Simulation summary

r2SCAN + SOC predicts that orthorhombic Cu2MnS3 (space group Cmc2_1) has an anisotropy field of 0.75 T, a κ (magnetic hardness) of 1.08, an upper limit of the energy product of 21 kJ/m³ and a spin-only magnetisation of 0.32 T.